We ran DFT-PBEsol on awaruite (Ni3Fe) and found that its cell volume (4 atoms) is 42.46 Å³.
We ran r2SCAN+rVV10 on strontium hydroxyfluoride (Sr(OH)F) (#113) and found that its cell volume (Z = 4) is 203.2 Å³.